DFT results

Task: estimate the r2SCAN result for Mg4Sb2O9 [P-3c1].
Answer: distance to the next valence band 0.00 eV

Task: estimate the PBEsol result for HgMgZnS₃ [Cm].
Answer: bulk modulus 63 GPa

Q: What does HSE06 give for ZnBeTe₂(102) [I-42d] (Te termination above Zn₂Be₂Te₂, from the bulk band edges)?
A: The surface electron affinity is 2.86 eV.

Task: estimate the r2SCAN with spin–orbit coupling result for electrons in Li3NbO4 [Pmn21] (remark: The electrons are so heavy that they may hop rather than move in bands, which the calculation assumes).
Answer: Seebeck coefficient at 900 K (doping 1e+18 per cm³) -857 μV/K, Seebeck coefficient at 900 K (doping 1e+19 per cm³) -659 μV/K, Seebeck coefficient at 900 K (doping 1e+20 per cm³) -461 μV/K and Seebeck coefficient at 900 K (doping 1e+21 per cm³) -263 μV/K